orthorhombic Fe2PaSc2 in Immm, #71; r²SCAN; electronic density of states N(EF) with SO coupling 0.56 per eV per atom
MgZrRhIr in F-43m; r²SCAN; electronic density of states N(EF) with SO coupling 0.15 per eV per atom; binding energy per atom relative to free atoms (SOC included) 5.58 eV/atom
tetragonal AgNbPt6 in P4/mmm, #123; r²SCAN; electronic density of states N(EF) with SO coupling 0.77 per eV per atom
monoclinic RhS4Sn in P2/m, #10; r²SCAN+rVV10; electronic density of states N(EF) with SO coupling 0.41 per eV per atom
LiAcOsH6 in P-6m2; r²SCAN; electronic density of states N(EF) with SO coupling 0.04 per eV per atom
tetragonal FePt2V in P4/mmm, #123; r²SCAN; electronic density of states N(EF) with SO coupling 0.42 per eV per atom; binding energy per atom relative to free atoms (SOC included) 5.41 eV/atom
Hg2Tl7 in P-3m1; r²SCAN; electronic density of states N(EF) with SO coupling 0.38 per eV per atom
Y4PtSn8 in Pmm2; r²SCAN; electronic density of states N(EF) with SO coupling 0.35 per eV per atom
orthorhombic Ca2PdSn in Amm2, #38; r²SCAN; electronic density of states N(EF) with SO coupling 0.54 per eV per atom
monoclinic Bi4CaLaY2 in P2/m, #10; r²SCAN+rVV10; electronic density of states N(EF) with SO coupling 0.34 per eV per atom
La2MgAu4Si3 in P-4m2; r²SCAN; electronic density of states N(EF) with SO coupling 0.35 per eV per atom
monoclinic iridium ditelluride in C2/m, #12; r²SCAN; electronic density of states N(EF) with SO coupling 0.18 per eV per atom